* KSmF4 (Pnma, #62): DFT-r2SCAN potassium 3p occupation number per atom 6.0, centre of gravity of the occupied K 3p states with respect to the top of the valence band -9.16 eV, samarium 5d occupation number per atom 1.0, centre of gravity of the occupied Sm 5d states with respect to the top of the valence band -2.16 eV, fluorine 2p occupation number per atom 5.6, centre of gravity of the occupied F 2p states with respect to the top of the valence band -1.21 eV
* Bi3SiS6 (Cmc2_1, #36): r2SCAN+rVV10 bismuth 6s occupation number per atom 2.0, centroid of the occupied Bi 6s PDOS (EF = 0) -11.66 eV, bismuth 6p occupation number per atom 2.2, silicon 3p occupation number per atom 2.2, sulfur 3p occupation number per atom 4.6, centroid of the occupied S 3p PDOS (EF = 0) -4.24 eV
* InNH5OF4 (P-1), neutral F vacancy (site 1 of 4), 24-atom cell: DFT-r2SCAN net spin magnetization integrated over the cell 1 Bohr magnetons, highest spin magnetic moment among all atomic sites 0.359 Bohr magnetons
* Ba2Rh3Ir2B4 (Fmmm, #69): DFT-r2SCAN real part of the dielectric constant at a wavelength of 633 nm 6.0, imaginary dielectric function ε2(633 nm) 15